Calculations on KF·4H2O (space group P21/c) with r2SCAN+rVV10 yield a mean atoms-in-molecules (AIM) basin volume for K of 20.9 Å^3, a mean atoms-in-molecules (AIM) basin volume for O of 22.0 Å^3, a mean atoms-in-molecules (AIM) basin volume for H of 1.9 Å^3 and a mean atoms-in-molecules (AIM) basin volume for F of 15.3 Å^3.

With r2SCAN+SOC, we obtain for a neutral C interstitial in FeRh2S4 (space group I41/amd) (28-atom cell) a density of states within about 0.4 eV of the Fermi energy of 0.548 states/eV per atom.

With r2SCAN, we obtain for a (110)-oriented Ca3Ir4Si4 surface (space group I-43m) (half a layer of Ca termination above Si) a surface energy γ of 1.63 J/m^2.

With r2SCAN + spin-orbit coupling, we obtain for holes in BaIn2O4 (space group P21/c) a thermoelectric power (TEP) at 600 K with doping of 1e+18 per cubic centimetre of 693 uV/K, a thermoelectric power (TEP) at 600 K with doping of 1e+19 per cubic centimetre of 494 uV/K, a thermoelectric power (TEP) at 600 K with doping of 1e+20 per cubic centimetre of 294 uV/K and a thermoelectric power (TEP) at 600 K with doping of 1e+21 per cubic centimetre of 84 uV/K.

With r2SCAN, we obtain for a (001)-oriented AlSiP3 surface (space group Pnma) (2 P termination above P) a surface energy γ of 0.76 J/m^2.

With r2SCAN, we obtain for Hf2CSe (space group R-3m) an electron-phonon resistivity at 300 K of 39.0 μΩ cm.

Calculations on ordered In0.25Al0.75N (space group Cm) with r2SCAN yield a calculated electronic band gap of 2.78 eV.

With a dielectric-dependent hybrid + spin-orbit coupling, we obtain for the interface of β-AlIn0.25Ga0.75O3 with β-Al1.5In0.25Ga0.25O3, coherently strained to (001)-oriented β-Al1.25Ga0.75O3 (remark: this method failed a lab check: barrier for holes) a VBM of β-AlIn0.25Ga0.75O3 relative to β-Al1.5In0.25Ga0.25O3 of 0.142 eV.

With r2SCAN+rVV10 with HSE06 band edges, we obtain for interstitial Sb in InAl4Sb5 (space group Imm2) (remark: further charges may be stable) a ZPL of the conduction-band-to-defect transition (initial charge state +1) of 0.87 eV, a relaxation energy for electron capture in charge state +1 of 0.52 eV, an average phonon energy ⟨ħω⟩ for electron trapping at a defect of charge +1 of 8 meV, a lower-bound estimate of the Huang–Rhys parameter S for electron trapping in charge state +1 of 65.0 and a classical activation energy for non-radiative electron capture by a centre of charge +1 of 0.06 eV.

With HSE06, we obtain for CaSb2F8 (space group C2/m) a calculated direct gap E_g^dir of 5.98 eV, a calculated band gap with SOC of 5.78 eV and a calculated smallest direct gap including spin–orbit coupling (SOC) of 5.94 eV.

Calculations on Sr3SnS4 (space group Pmm2) with r2SCAN + spin-orbit coupling yield a spin-orbit-induced spin splitting in the valence band of 0.00 meV, a linear-in-k valence-band spin-splitting parameter of 0.14 eV Å, a conduction-band spin splitting Δ_c of 62 meV and a linear spin-splitting coefficient of the conduction band of 1.0 eV Å.

With r2SCAN+rVV10, we obtain for Sr3InAs3 (space group Cmce) an E_hull of 46 meV per atom, a crystal binding energy relative to isolated atoms of 3.70 eV per atom and a ρ_calc of 4.73 g cm⁻³.

Calculations on CrTi3Te8 (space group R-3m) with r2SCAN+rVV10 yield a n(Cr 3d) per atom summed over filled states of 4.9, an E_F-referenced center of mass of the occupied Cr 3d partial DOS of -2.03 eV, a n(Ti 3d) per atom summed over filled states of 2.8, an E_F-referenced center of mass of the occupied Ti 3d partial DOS of -2.23 eV, a n(Te 5s) per atom summed over filled states of 1.8 and an E_F-referenced center of mass of the occupied Te 5s partial DOS of -10.97 eV.

Calculations on alpha-B6O with PBE+D3 yield an elastic tensor component C33 of 471 GPa, an elastic tensor component C44 of 181 GPa and an elastic tensor component C66 of 234 GPa.

Calculations on NbMoWReSe8 (space group Pmm2) with optB88-vdW yield a density of states within about 0.4 eV of the Fermi energy of 0.443 states/eV per atom.

With r2SCAN, we obtain for LaY5Sc2O12 (space group P1) a median energy of optical transitions of 9.137 eV.